Computed values

Q: What does DFT (PBEsol) give for rock-salt NaF (space group Fm-3m)?
A: The unit cell volume is 99.10 Å³ and the number of formula units Z is 4.

Q: What does r2SCAN+D4 give for Ag₂I₄MoO₁₄ (space group C2/c)?
A: The unit cell volume (84 atoms) is 1208 Å³.

Q: What does DFT (r2SCAN) give for MgZnMn4S8 (space group C2/m)?
A: The unit cell volume is 519.4 Å³, the number of formula units Z is 2 and the volume per atom is 18.55 Å³.

Q: What does DFT (PBEsol) give for Hf₃P (space group I4̄)?
A: The unit cell volume (Z = 8) is 591.2 Å³ and the volume per atom is 18.47 Å³.